Calculated properties

r2SCAN predicts that UNiIr (space group Imma) has a cell volume (12 atoms) of 193.8 Å³.

r2SCAN gives Sr2FeAlO6 (space group Fm-3m) a unit-cell volume (40 atoms) of 428.4 Å³ and a volume per atom of 10.71 Å³.

TM gives SrSiN2 (space group I-42d) a volume of the unit cell of 209.3 Å³ and a number of atoms in the cell of 16.

PBEsol predicts that PdNi4In (space group P-6m2) has a unit cell volume (Z = 1) of 76.56 Å³.